Task: estimate the PBE0 result for a fluorine atom occupying an oxygen lattice site complexed with a carbon atom occupying an aluminum lattice site in alpha-alumina (remark: C_Al–F_O(-3) has rearranged away from the named sites; C_Al–F_O can rearrange into a lower defect; the host may rearrange around C_Al(-3)).
Answer: binding energy (positive if they attract) (C_Al(-3) + F_O(0) → C_Al–F_O(-3)) 5.18 eV

Q: What does PET-MAD-S 1.6 (machine-learned potential) give for tetragonal Ge2W (I4/mmm, no. 139)?
A: The formation energy is 0.13 eV per atom.

Task: estimate the HSE result for Mg on Y's site in SrY2O4 (Pnma) (site 4c at 0.08 0.25 0.39).
Answer: transition level above valence band (+1/-1) 0.97 eV and transition level below conduction band (+1/-1) 4.37 eV

Task: estimate the r²SCAN result for Hf4MoIr3 (I4/mmm).
Answer: volume 17.4 Å³ per atom

Task: estimate the r²SCAN result for triclinic TiV5 (P-1, no. 2).
Answer: elastic constant (C44) 59.2 GPa, elastic constant (C55) 64.7 GPa, elastic constant (C66) 50.7 GPa, elastic constant (C14) -2.2 GPa, elastic constant (C15) 1.3 GPa and elastic constant (C16) -12.5 GPa

Q: What does r2SCAN+rVV10 give for CsLaMnS3 (Cmcm)?
A: The volume is 29.8 Å³ per atom.

Task: estimate the GGA-PBEsol result for a neutral vacancy on the calcium sublattice in monoclinic Cs2CaSe2 (C2/c, no. 15) (calculated in a cell of 30 atoms) (remark: doubtful: the moment doesn't fit the electron count, so bands are partly filled on this k-mesh).
Answer: net spin moment of the cell 1.417 μB and largest spin moment on one atom 0.213 μB

Q: What does r²SCAN give for the Heusler Pd2ZrSn(111) surface (terminated by a half layer of Sn, with Pd beneath)?
A: The work function is 4.70 eV.

Task: estimate the r2SCAN with HSE06 band edges result for Se vacancy in Nb2Pd3Se8 (Pbam) (site 4h at 0.07 0.38 0.5, in the growth that favours it most).
Answer: formation energy with Fermi level at valence band top (charge +2) 1.46 eV, formation energy with Fermi level at valence band top (charge +1) 1.01 eV, formation energy with Fermi level at valence band top (charge 0) 1.33 eV, formation energy with Fermi level at valence band top (charge -1) 2.51 eV and formation energy with Fermi level at valence band top (charge -2) 3.85 eV

Task: estimate the r²SCAN result for rhombohedral HfRh4Zn3 (R-3m, no. 166).
Answer: reflectance (450 nm) 47 %, reflectance (550 nm) 51 %, reflectance (633 nm) 52 % and reflectance (650 nm) 51 %

Task: estimate the r²SCAN result for orthorhombic Ca3PtN (Pnma, no. 62).
Answer: states at the Fermi level per eV per atom of its element (Ca 3d) 0.41, states at the Fermi level per eV per atom of its element (Pt 5d) 0.065 and states at the Fermi level per eV per atom of its element (N 2p) 0.26

Task: estimate the r2SCAN+rVV10 result for rutile IrO2(100) grown on trirutile ZnSb2O6(100).
Answer: shortest distance across 1.99 Å and interface dipole -0.33 eV

Task: estimate the HSE result for indium vanadate-I.
Answer: lowest optical phonon at the zone centre (negative if imaginary) 47.68 cm⁻¹

Q: What does r²SCAN give for tetragonal Nb2FeNiSn2 (I-42d, no. 122)?
A: The electron Frohlich coupling is 0.269, the electron polaron binding is 10 meV and the electron polaron mass is 0.88 m_e.

Task: estimate the r²SCAN result for tetragonal BaRhSbF (P4/nmm, no. 129).
Answer: volume 22.9 Å³ per atom

Task: estimate the r²SCAN result for rhombohedral YTa3C4 (R-3m, no. 166).
Answer: formation energy -0.67 eV per atom

Q: What does r2SCAN+rVV10 give for triclinic C7H8N2O4S (P-1, no. 2)?
A: The bulk over shear modulus is 2.40, the longitudinal sound speed is 3.63 km/s, the transverse sound speed is 1.88 km/s, the mean sound speed is 2.10 km/s, the Debye temperature is 296 K and the minimum lattice thermal conductivity is 0.92 W/(m K).

Task: estimate the HSE result for orthorhombic KU2Se6 (Pnma, no. 62).
Answer: computed band gap 1.56 eV

Task: estimate the r2SCAN+rVV10 result for rhombohedral Y2N (R-3m, no. 166).
Answer: states at the Fermi level per eV per atom of its element (Y 4d) 0.47 and states at the Fermi level per eV per atom of its element (N 2p) 0.023

Task: estimate the r²SCAN result for HfNiCuSi2 (I-4m2).
Answer: states at Fermi level with spin-orbit coupling 0.24 per eV per atom and cohesive energy with spin-orbit coupling 5.37 eV/atom

Task: estimate the r²SCAN result for the (130) surface of CaLu2O4 (Cmcm).
Answer: surface ionization energy 4.33 eV

Q: What does r2SCAN with HSE06 band edges give for the largely disordered Sr3Pt/a-HfO2 interface, with 2 interfacial O atoms per nm² (remark: a learned potential made the glass; doubtful)?
A: The hole barrier is 4.613 eV.

Task: estimate the r²SCAN result for SmRu2 (P63/mmc).
Answer: mean interband ε2 from 800 to 2500 nm 59

Task: estimate the r²SCAN result for trigonal ScCrPoO6 (P-31c, no. 163).
Answer: quadrupole coupling size (O) 6.25 MHz and highest NQR line (O) 1.67 MHz

Q: What does r²SCAN give for orthorhombic Rb2KNaH4 (Cmcm, no. 63)?
A: The energy above hull is 65 meV/atom, the cohesive energy is 1.80 eV/atom and the density is 2.02 g/cm³.

Q: What does r²SCAN give for SrSc2Ga4 (Immm)?
A: The mean Bader basin volume (Sr) is 18.6 Å³, the mean Bader basin volume (Sc) is 13.6 Å³ and the mean Bader basin volume (Ga) is 27.0 Å³.

Q: What does r²SCAN give for tetragonal La2AuAl7 (P4mm, no. 99)?
A: The colour CIELAB (L*) is 82, the colour CIELAB (a*) is 1, the colour CIELAB (b*) is 1 and the colour CIELAB (C*) is 2.

Task: estimate the r²SCAN result for Ag migration by the interstitial mechanism in AlAs (zinc-blende, charge +1).
Answer: migration barrier (in all three dimensions) 0.30 eV

Q: What does r2SCAN+rVV10 give for Na2H4TeO6 (C2/c)?
A: The lowest optical vibration at Γ is 60 cm⁻¹, the highest vibration at Γ, with the longitudinal shift is 3338 cm⁻¹ and the static permittivity across the layers is 6.54.

Q: What does r²SCAN give for orthorhombic SrNiSn2 (Cmcm, no. 63)?
A: The states at Fermi level with spin-orbit coupling is 0.49 per eV per atom.

Q: What does r²SCAN give for the cubic NiIrCuGa(110) surface (F-43m, no. 216) (NiIrCuGa-terminated, with NiIrCuGa beneath)?
A: The outer atoms move out from slab middle (Ni) is -0.17 Å, the outer atoms move out from slab middle (Ir) is -0.10 Å, the outer atoms move out from slab middle (Cu) is 0.13 Å and the outer atoms move out from slab middle (Ga) is 0.09 Å.

Task: estimate the r²SCAN result for hexagonal VWN3 (P-6m2, no. 187).
Answer: magnetic moment 0.00 μB per atom